Simulation summary

Q: What does r2SCAN+DMFT at 600 K, paramagnetic give for Ba10Cu5O17 in P-1?
A: The DMFT mass enhancement is 1.32, the electronic specific heat coefficient γ per formula unit from dynamical mean-field theory is 59.3 mJ/(mol K²), the DMFT instantaneous local magnetic moment is 0.864 μ_B, the long-time local moment from DMFT is 0.28 μ_B and the Eg (DMFT, paramagnetic) is 0.0 eV.